Computed values

1. Cu2MnGaTe4 [I-42m]: r²SCAN+rVV10 vibrational entropy S_vib at T = 50 K 56.0 J/(mol K), vibrational entropy S_vib at T = 100 K 136.0 J/(mol K), vibrational entropy S_vib at T = 200 K 252.8 J/(mol K), vibrational entropy S_vib at T = 298 K 327.2 J/(mol K), vibrational entropy S_vib at T = 600 K 464.0 J/(mol K), vibrational entropy S_vib at T = 1000 K 565.6 J/(mol K)
2. hexagonal chromium nitride (CrN) [#187]: DFT (r2SCAN) lowest zone-centre optic mode frequency (negative when imaginary) 591.7 cm⁻¹, mean coefficient of linear thermal expansion at T = 300 K 5.951 10⁻⁶/K, linear thermal expansion coefficient perpendicular to the c axis at 300 K 6.662 10⁻⁶/K, c-axis coefficient of thermal expansion (CTE) at 300 K 4.528 10⁻⁶/K, mean Gruneisen parameter ⟨γ⟩ (300 K) 1.909, CP(T = 300 K) 35.38 J/(mol K) [measured: CrN (Fm-3m): linear thermal expansion coefficient 9.4 10⁻⁶/K (film, industrial PVD coating), linear thermal expansion coefficient 9.4 10⁻⁶/K (film, arc evaporation PVD coating), heat capacity 52.4 J/(mol K)]
3. Rh2PdInB [P4/mmm]: DFT (r2SCAN) energy above hull (E_hull) 29 meV/atom, E_coh per atom 5.16 eV atom⁻¹, total density of states (TDOS) at EF 0.10 per eV per atom, γ_bare 1.15 mJ/(mol K²), ρ_calc 10.3 g/cc
4. tetragonal AgCu2AsS4 [#121]: DFT (r2SCAN) vibrational entropy S_vib at T = 50 K 41.6 J/(mol K), vibrational entropy S_vib at T = 100 K 102.4 J/(mol K), vibrational entropy S_vib at T = 200 K 202.4 J/(mol K), vibrational entropy S_vib at T = 298 K 272.0 J/(mol K), vibrational entropy S_vib at T = 600 K 405.6 J/(mol K), vibrational entropy S_vib at T = 1000 K 506.4 J/(mol K)
5. Ni2RhAl [P4/mmm], on the lattice of Pt2RhAl: PBEsol+DMFT Sommerfeld coefficient 38.084 mJ/(mol K²)
6. cubic TiV [#221], double counting: fixed, bands: pbesol, kelvin: 600: PBEsol+DMFT at 600 K with a fixed double counting, paramagnetic paramagnetic DMFT band gap 0.0 eV, DMFT mass enhancement 1/Z 1.61, DMFT electronic specific heat coefficient per formula unit 18.4 mJ/(mol K²), largest dynamically screened local magnetic moment along a single axis in the paramagnetic phase (DMFT) 0.96 μ_B, maximum instantaneous local moment along a single axis (DMFT) 2.15 μ_B [measured: V0.5Ti0.5 (alloy, bcc, Im-3m): Sommerfeld coefficient 10.8 mJ/(mol K²) (normal state)]
7. cubic Ti6PtAu [#200]: DFT (r2SCAN) energy above hull (E_hull) 2 meV/atom, E_coh per atom 5.19 eV atom⁻¹, total density of states (TDOS) at EF 0.74 per eV per atom, γ_bare 14.00 mJ/(mol K²), ρ_calc 8.71 g/cc, formation energy per atom including spin-orbit coupling -0.561 eV atom⁻¹
8. B1 yttrium antimonide (YSb): r²SCAN+rVV10 vibrational entropy S_vib at T = 50 K 9.4 J/(mol K), vibrational entropy S_vib at T = 100 K 29.6 J/(mol K), vibrational entropy S_vib at T = 200 K 59.4 J/(mol K), vibrational entropy S_vib at T = 298 K 78.2 J/(mol K), vibrational entropy S_vib at T = 600 K 112.6 J/(mol K), vibrational entropy S_vib at T = 1000 K 137.8 J/(mol K)
9. a-Hf0.65Si0.22Y0.13O1.94: r²SCAN+rVV10 (remark: a learned potential made the glass) phonon entropy at 300 K 2.30 k_B per atom, zero point energy EZP 74.8 meV/atom
10. tetragonal copper magnesium tin selenide (Cu2MgSnSe4) [#111]: DFT (r2SCAN) energy above hull (E_hull) 25 meV/atom, E_coh per atom 3.47 eV atom⁻¹, total density of states (TDOS) at EF 0.04 per eV per atom, γ_bare 0.72 mJ/(mol K²), ρ_calc 5.07 g/cc, formation energy per atom including spin-orbit coupling -0.608 eV atom⁻¹ [measured: Cu2MgSnSe4 (tetragonal, I-42m): density 5.197 g/cm³ (polycrystal, calculated from X-ray cell)]
11. monoclinic ordered Sr2.5Ca2.5Mg [#12]: DFT (r2SCAN) energy above hull (E_hull) 65 meV/atom, E_coh per atom 1.88 eV atom⁻¹, total density of states (TDOS) at EF 1.15 per eV per atom, γ_bare 16.26 mJ/(mol K²), ρ_calc 2.14 g/cc
12. CaPtAl2 [R3m]: DFT (r2SCAN) energy above hull (E_hull) 78 meV/atom, E_coh per atom 4.59 eV atom⁻¹, total density of states (TDOS) at EF 0.39 per eV per atom, γ_bare 3.68 mJ/(mol K²), ρ_calc 5.60 g/cc, formation energy per atom including spin-orbit coupling -0.848 eV atom⁻¹
13. tetragonal ordered BaPt2In0.5Ga1.5 [#115]: DFT (r2SCAN) energy above hull (E_hull) 39 meV/atom, E_coh per atom 4.62 eV atom⁻¹, total density of states (TDOS) at EF 0.48 per eV per atom, γ_bare 5.70 mJ/(mol K²), ρ_calc 10.5 g/cc, formation energy per atom including spin-orbit coupling -0.818 eV atom⁻¹
14. MgPd2Zn3 [C2/m]: DFT (r2SCAN) energy above hull (E_hull) 52 meV/atom, E_coh per atom 2.84 eV atom⁻¹, total density of states (TDOS) at EF 0.28 per eV per atom, γ_bare 3.96 mJ/(mol K²), ρ_calc 8.18 g/cc
15. Sc2Mg2PtAuZn2 [P-4m2]: DFT (r2SCAN) energy above hull (E_hull) 28 meV/atom, E_coh per atom 3.60 eV atom⁻¹, total density of states (TDOS) at EF 0.50 per eV per atom, γ_bare 9.44 mJ/(mol K²), ρ_calc 7.89 g/cc, formation energy per atom including spin-orbit coupling -0.666 eV atom⁻¹
16. orthorhombic Sr8As3P2 [#65]: r²SCAN+rVV10 energy above hull (E_hull) 102 meV/atom, E_coh per atom 3.63 eV atom⁻¹, total density of states (TDOS) at EF 0.18 per eV per atom, γ_bare 5.6 mJ/(mol K²), ρ_calc 3.96 g/cc